Simulation summary

Compound	Symmetry	Theory	Electrical resistivity along the a axis at room temperature [μΩ-cm]	c-axis resistivity at room temperature [μΩ-cm]
tetragonal CaNb₂Ru₃ intermetallic	P4/mmm	DFT (r2SCAN)	38	27